{"formula": "hexagonal CaCdSn", "sg": "P-62m", "xc": "r2SCAN", "−ε′/ε″ (633 nm)": 0.03, "solar absorptance of an opaque sample [%]": 43, "fraction of daylight transmitted by a 10-nm-thick film [%]": 15, "hyperbolic window width [eV]": 0.00, "average interband contribution to Im(ε) in the 800–2500 nm range": 13}